Computed values

r2SCAN+rVV10 with HSE06 band edges gives α-BaCu2S2(100) grown on orthorhombic BaNb2O6(010) a valence offset (film less substrate) of 3.73 eV and a conduction offset (film less substrate) of 1.42 eV.
r2SCAN meta-GGA predicts that ordered CuBSe0.5S1.5 (space group C2) has an elastic constant (C11) of 202 GPa, an elastic constant (C12) of 86.7 GPa, an elastic constant (C13) of 61.7 GPa, an elastic constant (C22) of 174 GPa, an elastic constant (C23) of 83.4 GPa and an elastic constant (C33) of 204 GPa.
revTPSS gives NbRh3 (space group Pm-3m) an elastic constant C33 of 448 GPa, an elastic constant C44 of 207 GPa and an elastic constant C66 of 207 GPa.
r2SCAN shifted to the HSE06 gap predicts that sillenite-type Bi12SiO20 has an onset of direct absorption at 10 per μm of 4.50 eV, a direct absorption at 589 nm of 0.00 per μm and an efficiency of an ideal solar cell 0.5 μm thick by direct absorption of 0.0 %.
r2SCAN meta-GGA gives Zr4ReZn3 (space group P4/mmm) an absorption of a small sphere in water (400 to 700 nm) of 11 μm²/μm³ and an absorption of a small sphere in water (700 to 1350 nm) of 4.7 μm²/μm³.
HSEsol gives Sr7Ga16PoTe16Se16 (space group P2) a density of 5.29 g/cm³ and an energy above competing phases of 34 meV/atom.
r2SCAN meta-GGA gives Hf2MoZn (space group P4/mmm) (remark: metallic, and in good metals electrons carry most of the heat) a bulk over shear modulus of 2.45, a longitudinal sound speed of 4.31 km/s, a transverse sound speed of 2.21 km/s, a mean sound speed of 2.48 km/s, a Debye temperature of 282 K and a minimum lattice thermal conductivity of 0.71 W/(m K).
r2SCAN+rVV10 with HSE06 band edges predicts that a Br atom occupying a S lattice site in TlGeS2 (space group Pnma) (growth environment most conducive to this defect, lattice site 4c (0.01, 0.25, 0.92)) has a formation energy with Fermi level at valence band top (charge +1) of -0.50 eV and a formation energy with Fermi level at valence band top (charge -1) of 1.97 eV.
r2SCAN meta-GGA gives CuAu2Te4 (space group C2/m) an elastic constant (C46) of -0.4 GPa.
r2SCAN meta-GGA gives a (001) slab of Cu7GaAl4 (space group P-1) (film 6.3 angstroms in thickness) a surface energy of 1.15 J/m².
GGA-PBEsol gives a neutral Al-site vacancy (next to 9 Al and 3 Ga) in Ag3Ga2Al6 (space group R-3m) (calculated in a cell of 44 atoms) a density of states within about 0.4 eV of the Fermi level of 0.343 states/eV per atom.
r2SCAN meta-GGA predicts that a (100) slab of Ca7Ni4Sn13 (space group P4/m) (Ca-terminated, with Ca and Sn beneath) has a work function of 2.91 eV.